{"formula": "cesium silver mercury iodide CsAgHg₂I₆", "sg": "P2₁, No. 4", "xc": "r2SCAN+rVV10", "conventional cell volume [Å³]": 807.2, "number of formula units Z": 2}
{"formula": "Cd3Hg2Zn3S8", "sg": "P3m1", "xc": "PET-MAD-S 1.6+D3(BJ) (machine-learned potential)", "cell volume [Å³]": 366.8, "number of formula units Z": 1}
{"formula": "Mg3Hg4S5Se2", "sg": "R3m", "xc": "r2SCAN+rVV10", "volume of the conventional unit cell (hexagonal axes) [Å³]": 1060, "number of atoms in the cell": 42}
{"formula": "SrAl₂O₄ (strontium aluminate)", "sg": "P2₁/m, No. 11", "xc": "SevenNet-l3i5+D3(BJ) (machine-learned potential)", "conventional cell volume [Å³]": 156.2, "number of formula units Z": 2}
{"formula": "Cu2CrF9", "sg": "P-3c1", "xc": "r2SCAN+U", "unit cell volume [Å³]": 265.0, "number of atoms in the cell": 24, "volume per atom [Å³]": 11.04}
{"formula": "ordered Cs₀.₅Rb₀.₅BaAs₀.₅Sb₀.₅", "sg": "P4mm, No. 99", "xc": "DFT (PBEsol)", "unit cell volume [Å³]": 278.1, "number of atoms in the cell": 6}
{"formula": "copper palladium fluoride CuPdF₄", "sg": "Pnc2, No. 30", "xc": "r2SCAN+U", "volume of the conventional unit cell (12 atoms) [Å³]": 149.9}
{"formula": "LaGdGa2Al6", "sg": "Amm2", "xc": "HISS", "unit-cell volume (20 atoms) [Å³]": 400.8}
{"formula": "scandium thallium boride Sc₅Tl₂B₈", "sg": "R3̄m, No. 166", "xc": "r2SCAN+rVV10", "volume of the unit cell (hexagonal axes, 45 atoms) [Å³]": 566.5}
{"formula": "α-HFeO₂", "xc": "DFT (PBE)", "volume of the conventional unit cell (16 atoms) [Å³]": 140.6}
{"formula": "calcium gold zinc germanide Ca₂Au₃ZnGe₄", "sg": "P4̄m2, No. 115", "xc": "r2SCAN meta-GGA", "unit cell volume (Z = 1) [Å³]": 200.4, "volume per atom [Å³]": 20.04}
{"formula": "Sc-Rh-Zn-Sn compound Sc₂Rh₄ZnSn", "sg": "R3̄m, No. 166", "xc": "r2SCAN+rVV10", "volume of the conventional unit cell (hexagonal axes, Z = 3) [Å³]": 369.0}
{"formula": "Mg-Au-Ag compound Mg₃Au₂Ag₃", "sg": "P6̄2m, No. 189", "xc": "SevenNet-0 (machine-learned potential)", "unit cell volume (Z = 1) [Å³]": 152.2}
{"formula": "zirconium bismuth antimonide Zr₆BiSb", "sg": "P6̄m2, No. 187", "xc": "SevenNet-l3i5 (machine-learned potential)", "unit-cell volume [Å³]": 182.6, "number of atoms in the cell": 8}
{"formula": "magnesium zinc oxide MgZn₃O₄", "sg": "Cm, No. 8", "xc": "SevenNet-0 (machine-learned potential)", "conventional cell volume [Å³]": 197.8, "number of formula units Z": 2}
{"formula": "Sr-Y-Pt-Ga compound Sr₂YPt₄Ga₃", "sg": "P4̄m2, No. 115", "xc": "r2SCAN meta-GGA", "unit cell volume [Å³]": 212.4, "number of formula units Z": 1}
{"formula": "Co2PbBi3", "sg": "Pnnm", "xc": "DFT (PBE)", "unit cell volume [Å³]": 574.1, "number of formula units Z": 4}
{"formula": "tetragonal yttrium oxychloride", "xc": "vdW-DF-cx", "unit cell volume [Å³]": 99.02, "number of formula units Z": 2}
{"formula": "tantalum nickel boride TaNi₂B₂", "sg": "I4/mmm, No. 139", "xc": "rVV10", "unit cell volume [Å³]": 99.00, "number of formula units Z": 2, "volume per atom [Å³]": 9.900}
{"formula": "rock salt lead selenide", "sg": "Fm3̄m, No. 225", "xc": "r2SCAN meta-GGA", "unit cell volume (8 atoms) [Å³]": 235.7}
{"formula": "Al5N2As3", "sg": "R3m", "xc": "HSE06 hybrid DFT", "volume of the unit cell (hexagonal axes) [Å³]": 520.5, "number of formula units Z": 3, "volume per atom [Å³]": 17.35}
{"formula": "HfPdAgAl", "sg": "F-43m", "xc": "r2SCAN meta-GGA", "unit cell volume [Å³]": 270.5, "number of formula units Z": 4}
{"formula": "Zn₃Fe₂(SeO₃)₆", "sg": "P2₁/c, No. 14", "xc": "r2SCAN+U", "unit cell volume (58 atoms) [Å³]": 800.4}
{"formula": "magnesium palladium antimonide Mg₂Pd₃Sb", "sg": "P3̄m1, No. 164", "xc": "r2SCAN+SOC", "conventional cell volume [Å³]": 99.38, "number of formula units Z": 1, "volume per atom [Å³]": 16.56}
{"formula": "Y-Co-Sn compound YCoSn", "sg": "Pnma, No. 62", "xc": "r2SCAN meta-GGA", "unit cell volume [Å³]": 252.8, "number of formula units Z": 4, "volume per atom [Å³]": 21.07}
{"formula": "chalcopyrite zinc silicon nitride", "xc": "PET-OMAD-S (machine-learned potential)", "unit cell volume [Å³]": 163.8, "number of formula units Z": 4}
{"formula": "In3PAsSb", "sg": "P3m1", "xc": "DFT (PBEsol)", "cell volume [Å³]": 176.0, "number of atoms in the cell": 6}
{"formula": "cobalt gallium boride Co₅GaB₂", "sg": "Immm, No. 71", "xc": "HSE06 hybrid DFT", "remark": "doubtful: it relaxed to a cell whose proportions differ from the given one's by over 8%", "unit cell volume (16 atoms) [Å³]": 165.9, "volume per atom [Å³]": 10.37}
{"formula": "Zn3SbI3", "sg": "Pm", "xc": "r2SCAN+rVV10", "unit cell volume (7 atoms) [Å³]": 232.1, "volume per atom [Å³]": 33.16}
{"formula": "NaMo2O2(PO4)(P2O7)", "sg": "P21/c", "xc": "r2SCAN+U", "conventional cell volume (Z = 4) [Å³]": 997.9}
{"formula": "ScTaO₄ (scandium tantalate)", "sg": "Cmmm, No. 65", "xc": "r2SCAN+U", "volume of the conventional unit cell [Å³]": 142.4, "number of atoms in the cell": 12}
{"formula": "hafnium tantalum carbide Hf₂TaC₃", "sg": "Pnma, No. 62", "xc": "revTPSS", "unit cell volume (24 atoms) [Å³]": 284.4}